With DFT (r2SCAN), we obtain for Al<sub>8</sub>Zn<sub>2</sub>Cu<sub>3</sub> (space group Cmmm, No. 65) a first-neighbor distance r(Zn–Al) of 2.50 Å and a first-neighbor distance r(Cu–Al) of 2.52 Å. With r2SCAN+rVV10, we obtain for CH<sub>6</sub>Cl<sub>5</sub>Hg<sub>2</sub>N<sub>3</sub> (space group C222<sub>1</sub>, No. 20) a first-neighbor distance r(N–H) of 1.01 Å, a first-neighbor distance r(C–N) of 1.33 Å and a first-neighbor distance r(Hg–Cl) of 2.34 Å. Calculations on C<sub>16</sub>H<sub>22</sub>Ce<sub>2</sub>O<sub>14</sub>P<sub>4</sub> (space group P-1, No. 2) with r2SCAN+rVV10 yield a first-neighbor distance r(H–O) of 0.97 Å, a first-neighbor distance r(H–C) of 1.08 Å, a closest C–C contact distance of 1.39 Å, a first-neighbor distance r(P–O) of 1.51 Å and a first-neighbor distance r(Ce–O) of 2.32 Å. Calculations on Sc<sub>2</sub>LaRb<sub>3</sub>Se<sub>6</sub> (space group C2/m, No. 12) with r2SCAN+rVV10 yield a first-neighbor distance r(Sc–Se) of 2.76 Å, a first-neighbor distance r(La–Se) of 2.98 Å and a first-neighbor distance r(Rb–Se) of 3.30 Å. Calculations on Ti4AgAu (space group P4/mmm) with DFT (r2SCAN) yield a closest Ti–Ti contact distance of 2.80 Å, a first-neighbor distance r(Ti–Au) of 2.85 Å and a first-neighbor distance r(Ti–Ag) of 2.90 Å. With r2SCAN+rVV10, we obtain for NbHfSe<sub>4</sub> (space group C2/m, No. 12) a first-neighbor distance r(Nb–Se) of 2.61 Å and a first-neighbor distance r(Hf–Se) of 2.65 Å. Calculations on CuRbH<sub>2</sub> (space group Fddd, No. 70) with DFT (r2SCAN) yield a first-neighbor distance r(Cu–H) of 1.70 Å and a first-neighbor distance r(Rb–H) of 3.10 Å. With DFT (r2SCAN), we obtain for MoNb<sub>4</sub>Ba<sub>7</sub>O<sub>20</sub> (space group P3m1, No. 156) a first-neighbor distance r(Mo–O) of 1.77 Å, a first-neighbor distance r(Nb–O) of 1.84 Å and a first-neighbor distance r(Ba–O) of 2.63 Å.